Computed values

## Heusler ZrNi2Ga [Fm-3m], (110) surface, 4.3 Å film
PBEsol+DMFT results
linear specific heat coefficient γ: 15.656 mJ/(mol K²)

## rhombohedral NbSiC₂ [No. 160]
PBEsol+DMFT results
linear specific heat coefficient γ: 4.736 mJ/(mol K²)

## Zr2TiAu [P4/mmm]
PBEsol+DMFT results
linear specific heat coefficient γ: 9.840 mJ/(mol K²)

## NiCu, (001) film, about 12 Å thick, with Ag for the outermost Cu
PBEsol+DMFT results
linear specific heat coefficient γ: 25.48 mJ/(mol K²)